With HSE06+D3, we obtain for Li3AgH4 (space group Pmn21) a cell volume of 147.7 Å³ and a number of atoms in the cell of 16.